Computed values

With at 1550 nm, r2SCAN carried to HSE06's gap by Miller's rule, we obtain for Na₂As₂SeS₃ in P1 (wavelength: 1550) a max. d_eff (phase-matched, λ = 1550 nm) of 7.29 pm/V, a phase-matched figure of merit d_eff²/n³ at 1550 nm of 4.81 pm²/V², a powder SHG coefficient at 1550 nm of 25.24 pm/V and a second-order nonlinear coefficient d at 1550 nm for identically polarised fields, maximised over direction of 58.41 pm/V.